First-principles data

Task: estimate the r2SCAN result for BaSrBiSbO<sub>6</sub> (R3, rhombohedral).
Answer: volume of the unit cell (hexagonal axes, 30 atoms) 459.6 Å³